First-principles data

evGW0 from r²SCAN predicts that BaGa2As2 in P21/c has an evGW0 direct band gap of 2.03 eV.